At the PBEsol+DMFT level, tetragonal Nb<sub>2</sub>VSi<sub>2</sub> (P4/mbm, No. 127) shows a γ of 13.545 mJ/(mol K²).
According to r2SCAN, harmonic, tetragonal zinc hydride (ZnH2) (I-42d, No. 122) has a first phonon band gap edge ratio from r2SCAN (upper/lower, 1 when there is no gap) of 2.09, a zero-point energy E<sub>ZP</sub> from r2SCAN phonons of 140.7 meV atom⁻¹ and a r²SCAN-calculated S<sub>vib</sub> at 298 K of 51.6 J/(mol K).